BeMnS₂ in I4̄2d (under 1.5 GPa) was studied in PBEsol, where its magnetic moment per atom equals 0.0 Bohr magnetons per atom.

A complex of a N atom occupying a C lattice site and the O interstitial in 4H-silicon carbide in P6₃mc was studied in HSE06, where its E(+1/−1) - E_VBM equals 1.89 eV and its E_CBM - E(+1/−1) equals 1.25 eV.

Within r²SCAN+rVV10 with HSE06 band edges, I4/mmm In(001) on I41/a CaWO4(001) (remark: this method failed a lab check: a barrier's change between two metals on one substrate) is found to have an n-SBH of 0.797 eV and a p-SBH of 4.78 eV.

A two-dimensional (2D) nanosheet of Ca₂FeO₃Br in P4/nmm (2-layer) was studied in rVV10 (remark: not the ground state), where its cleavage energy equals 0.4 J/m2.

CrP₂O₈ in C2/c (calculated at 300 K) was studied in r2SCAN, where its third-order force as a percentage of the second-order force for classical thermal displacements equals 14, its 4ph percentage of the scattering rate of heat-carrying modes equals 18 and its coherence contribution to lattice thermal conductivity in percent equals 7.

Within SevenNet-0 (machine-learned potential), ZnAgCl₃ in P3̄1m is found to have a lowest ω_opt(Γ) (< 0 if imaginary) of 37.25 cm^-1.

Within r²SCAN with spin–orbit coupling, negative charge carriers (e⁻) in Sb₃AsS₆ in Pmc2₁ (remark: The undoped crystal's own electrons and holes change the coefficient by 10 μV/K or more up to 10¹⁸ per cm³ at 900 K, and the second set's often at heavier doping and lower temperature too. Those values hang on the gap, and on giving electrons and holes the same relaxation time. r2SCAN usually makes a gap too narrow. HSE06 gives these bands a gap of 1.42 eV) is found to have a Seebeck coefficient α for a doping density of 1e+18/cm³ at 300 K of -444 uV/K, a Seebeck coefficient α for a doping density of 1e+19/cm³ at 300 K of -250 uV/K, a Seebeck coefficient α for a doping density of 1e+20/cm³ at 300 K of -91 uV/K and a Seebeck coefficient α for a doping density of 1e+21/cm³ at 300 K of -26 uV/K.

AgZnGa in C2/m was studied in r2SCAN, where its absorption cross section per particle volume (C_abs/V) for a small sphere immersed in water, 400 to 700 nm equals 12 μm²/μm³ and its absorption cross section per particle volume (C_abs/V) for a small sphere immersed in water, 700 to 1350 nm equals 2.4 μm²/μm³.

Within r²SCAN+U, Zn₅Fe₁₈O₃₂ in I4̄ (remark: the magnetic order is undecided) is found to have a magnetic moment per atom of 0.5 Bohr magnetons per atom.

Y₄MnGe₈ in Pmm2 was studied in r2SCAN, where its magnetic moment per atom equals 0.0 Bohr magnetons per atom.

Within r²SCAN shifted to the HSE06 gap, LiTlHfF₆ in P3̄1c is found to have a long-wavelength refractive index of 1.55, a high-frequency dielectric constant ε∞ of 2.40, a RI at 589 nm of 1.56, a long-wavelength Δn of 0.002, a 589 nm birefringence of 0.002 and an Abbe number of 49.

Within MACE-MPA-0 (machine-learned potential), ScPtAs in F-43m is found to have a lowest ω_opt(Γ) (< 0 if imaginary) of 151.3 cm^-1.

stannite-type Cu₂CdSnTe₄ (under uniaxial strain of +3% in the [100] direction) was studied in SOGGA, where its calculated energy band gap equals 0.0 eV.

Tl₂GaPaF₈ in I4̄m2 was studied in r2SCAN, where its electron effective mass m* equals 40.00 m₀.

Within HSE06 with spin–orbit coupling, hole carriers in Ge₃(PO₄)F₃ in P1 is found to have a Seebeck coefficient α for a doping density of 1e+18/cm³ at 900 K of 773 uV/K, a Seebeck coefficient α for a doping density of 1e+19/cm³ at 900 K of 575 uV/K, a Seebeck coefficient α for a doping density of 1e+20/cm³ at 900 K of 378 uV/K and a Seebeck coefficient α for a doping density of 1e+21/cm³ at 900 K of 187 uV/K.

Within HSE06, CsLuUS₅ in Cmcm is found to have a calculated minimum direct band gap of 2.54 eV.

The (001) surface of MgLa3Al in Cmcm (10.9 Å film) was studied in TM (remark: doubtful: it includes the strain energy of another functional's geometry), where its γ_surf equals 0.9 J/m2.

Cu3In2GaSe6 in C2 was studied in r2SCAN, where its heat of formation equals -0.6 eV/atom.

Within r2SCAN, NiTiSnS₃ in P2₁/m is found to have a tin 5p occupation number per atom of 1.8, a sulfur 3p occupation number per atom of 4.6 and a barycentre of the filled part of the S 3p band referenced to the valence band edge Ev of -4.09 eV.

YMg₂Ir in Cmcm was studied in r2SCAN, where its heat of formation equals -0.5 eV/atom.

The O vacancy in Y(SeO₃)F in P2₁/m (Wyckoff position 2e (0.08, 0.25, 0.48), at the chemical potential limit most favorable to the defect) was studied in r²SCAN with HSE06 band edges (remark: further charges may be stable), where its defect formation energy E^f for a mid-gap Fermi level equals 1.61 eV.

Within DD-RSH-CAM, a Nb atom occupying a Mo lattice site in 3R-molybdenum sulfide selenide in R3m is found to have an E(0/−1) - E_VBM of 0.08 eV and an E_CBM - E(0/−1) of 1.26 eV.

Within r²SCAN+rVV10, Au(AsF₆)₂ in P1̄ is found to have a Curie–Weiss temperature of -1.5 K.

Within r²SCAN+rVV10 and r²SCAN, wurtzite CuI in P63mc is found to have a second-order elastic constant C11 of 68.3 GPa, a second-order elastic constant C12 of 39.1 GPa, a second-order elastic constant C13 of 31.7 GPa, a second-order elastic constant C33 of 85.5 GPa and a second-order elastic constant C44 of 12.7 GPa.

P4₂/mnm SnO₂(110) covered by Fm3̄m Pd(110) was studied in r²SCAN+rVV10 with HSE06 band edges (remark: this method failed a lab check: a barrier's change between two metals on one substrate), where its n-SBH equals 0.02 eV and its p-SBH equals 2.83 eV.

HfNiSi₃ in Cmmm was studied in PET-OMat-S (machine-learned potential), where its lowest ω_opt(Γ) (< 0 if imaginary) equals -41.43 cm^-1.

Within r2SCAN, BaAg₂Zn₅ in Immm is found to have an ε1 at 633 nm of -19 and an imaginary part of the dielectric constant at a wavelength of 633 nm of 18.

BaCu₃In₂ in Cmcm was studied in r2SCAN, where its ε2^inter(0.5 eV) equals 69, its ε2^inter(0.75 eV) equals 57, its ε2^inter(1 eV) equals 44, its ε2^inter(1.25 eV) equals 32, its ε2^inter(1.5 eV) equals 24 and its ε2^inter(2 eV) equals 17.

Within r2SCAN, Y₄NiAg₃ in P4/mmm is found to have a CIE 1976 lightness of 71, a CIELAB a* of 5, a colour coordinate b* of 7 and a C* value in CIELAB color space of 9.

The (121̄) facet of Sr₈AlHf₇N₁₆ in C2/m was studied in r2SCAN, where its E_vac − EF equals 3.3 eV.

Tl3Hg2PaSe6 in C2/m was studied in r²SCAN+rVV10, where its protactinium 5f occupation number per atom equals 1.7, its barycentre of the filled part of the Pa 5f band referenced to the valence band edge Ev equals -1.10 eV, its selenium 4p occupation number per atom equals 4.5 and its barycentre of the filled part of the Se 4p band referenced to the valence band edge Ev equals -2.08 eV.

NaRhF6 in R-3 (-2.4% biaxial strain in the (0001) plane) was studied in PBEsol, where its lowest ω_opt(Γ) (< 0 if imaginary) equals 67.62 cm^-1.